Simulation summary

SrAg2Al [Pnma]; DFT (r2SCAN); ε2^inter(0.5 eV) 42; ε2^inter(0.75 eV) 42; ε2^inter(1 eV) 49; ε2^inter(1.25 eV) 34; ε2^inter(1.5 eV) 30; ε2^inter(2 eV) 20
La2SeSF2 [P4mm]; r²SCAN shifted to the HSE06 gap; computed optical absorption onset relative to Eg 0.61 eV; direct absorption onset at α = 10 μm⁻¹ 3.87 eV; absorption coefficient at 589 nm from direct transitions 0.00 per μm; ideal solar cell efficiency for a 0.5 μm thick absorber with direct absorption only 8.3 %
V3O5 [P-1]; r²SCAN+U; electron effective mass for density of states calculations 4.6 m₀; effective conduction band density of states (300 K) 2.5e+20 cm^-3; energy distance to the next-lowest conduction band with the same spin orientation 0.05 eV; separation between the spin-up and spin-down conduction band minima 0.90 eV; effective hole mass 3.8 m₀; mh* (DOS) 3.6 m₀
ordered Cd0.5Zn0.5Te [P-4m2]; r²SCAN+rVV10 and r²SCAN; electron polaron coupling constant α 0.275; e⁻ polaron binding energy 6.2 meV; polaron-renormalized electron effective mass 0.11 m₀; hole–LO-phonon Fröhlich coupling αh 0.548; polaron binding energy for holes 12 meV; polaron mass for holes 0.46 m₀
scheelite-type NaTcO4 [I41/a]; G0W0 from r²SCAN; computed QP gap at the G0W0 level 5.31 eV
MnSnSb2O8 [Cmmm]; r²SCAN+U; B/G ratio 2.10; longitudinal sound velocity vL 6.91 km/s; transverse speed of sound 3.73 km/s; average acoustic velocity 4.16 km/s; Debye temp. 543 K; κph,min 1.5 W m⁻¹ K⁻¹
Yb3Si5/BeTe(110) stack; r²SCAN with HSE06 band edges (remark: this method failed a lab check: a barrier's change between two contacts on one III–V crystal; this method failed a lab check: a barrier's change between two nitrides or other such compounds on Si or Ge); electron injection barrier 1.94 eV; hole injection barrier 0.472 eV
cubic Ag2O [Pn-3m]; HSE06 + spin-orbit coupling; intrinsic σ/τ at 600 K 0.00021 ×10¹⁸ per Ω m s; intrinsic σ/τ at 900 K 0.011 ×10¹⁸ per Ω m s
BaNiF6 [R-3m]; r²SCAN+U; per cent change in a-axis length for a unit-cell volume change of 1 per cent 0.37; percentage change in lattice constant c for a volume change of 1% 0.26
Rb2Pu(PO4)2 [P-3]; r²SCAN+U; ΔEf -2.80 eV atom⁻¹
Cu3TaNbO8 [P1]; DFT (r2SCAN); shear modulus G 55.7 GPa; elastic modulus 145 GPa; transverse contraction ratio 0.30; ρ 6.57 g cm⁻³; bulk modulus B 101 GPa; universal anisotropy index A^U 1.7
Pt2Zn4GaAl [P-6m2]; DFT (r2SCAN); EFG tensor eigenvalue Vzz for Ga 16.4 ×10²¹ V/m²; asymmetry parameter η of the Ga EFG tensor 0.00; unsigned quadrupole coupling constant (QCC) of Ga 67.7 MHz; highest Ga NQR frequency 33.9 MHz; EFG tensor eigenvalue Vzz for Al 5.96 ×10²¹ V/m²; asymmetry parameter η of the Al EFG tensor 0.00